Simulation summary

MnN3Zn2 (space group Cmc21, no. 36) / DFT-PBEsol (remark: not the ground state) / lattice constant a 9.416 Å / lattice constant b 5.449 Å / lattice constant c 5.153 Å / density 5.722 g/cm³ / mean distance to the nearest neighbour 1.836 Å / shortest distance between two atoms 1.739 Å
Nb5Pd2 (space group I4/mmm, no. 139) / DFT-r2SCAN / lattice constant a 3.302 Å / lattice constant c 22.02 Å / density 9.370 g/cm³ / mean distance to the nearest neighbour 2.777 Å
B2 thorium monoselenide / DFT-r2SCAN / lattice constant a 3.664 Å / density 10.50 g/cm³ / mean distance to the nearest neighbour 3.173 Å / shortest distance between two atoms 3.173 Å; vs measured: ThSe (NaCl type, Fm-3m): density = 10.2 g/cm³ (X-ray density, X-ray diffraction)
Br6Pb2Sn (space group R-3m, no. 166), pressure: 3 GPa / r2SCAN+rVV10 / lattice constant a 4.230 Å / lattice constant c 53.74 Å / density 6.059 g/cm³ / mean distance to the nearest neighbour 2.973 Å / shortest distance from Br to its first shell of neighbours 2.946 Å / longest distance from Br to its first shell of neighbours 2.987 Å